First-principles data

Compound  Symmetry  Functional  Vzz(Zr) [×10²¹ V/m²]  EFG asymmetry parameter η at the Zr site  Magnitude of the Zr quadrupole coupling constant [MHz]  Frequency of the uppermost Zr NQR line [MHz]
monoclinic U3ZrC4  P2/c  r²SCAN  1.85  0.07  7.86  2.36